When the scandium vanadium oxide Sc3VO6 (R-3) is calculated with r2SCAN+U, the 298 K rms displacement ⟨u_c²⟩^(1/2) of scandium atoms is 0.066 angstrom, the u_rms of Sc perpendicular to c at 298 K is 0.063 angstrom, the 298 K rms displacement ⟨u_c²⟩^(1/2) of vanadium atoms is 0.063 angstrom, the u_rms of V perpendicular to c at 298 K is 0.058 angstrom, the 298 K rms displacement ⟨u_c²⟩^(1/2) of oxygen atoms is 0.079 angstrom and the u_rms of O perpendicular to c at 298 K is 0.075 angstrom. We ran r2SCAN+rVV10 on Sr4SbAsO (I4mm) and found that its 298 K rms displacement ⟨u_c²⟩^(1/2) of strontium atoms is 0.110 angstrom, its u_rms of Sr perpendicular to c at 298 K is 0.110 angstrom, its 298 K rms displacement ⟨u_c²⟩^(1/2) of antimony atoms is 0.086 angstrom, its u_rms of Sb perpendicular to c at 298 K is 0.100 angstrom, its 298 K rms displacement ⟨u_c²⟩^(1/2) of arsenic atoms is 0.091 angstrom and its u_rms of As perpendicular to c at 298 K is 0.105 angstrom. When the barium copper mercury oxide Ba2CuHgO4 (P4/mmm) is calculated with r²SCAN, the 298 K rms displacement ⟨u_c²⟩^(1/2) of oxygen atoms is 0.110 angstrom and the u_rms of O perpendicular to c at 298 K is 0.110 angstrom. When the sodium dysprosium chloride Na3DyCl6 (P2_1/c) is calculated with r2SCAN+rVV10, the rms displacement of Cl along the a axis at 298 K is 0.167 angstrom, the √⟨u_b²⟩ of Cl at 298 K is 0.158 angstrom and the 298 K rms displacement ⟨u_c²⟩^(1/2) of chlorine atoms is 0.178 angstrom.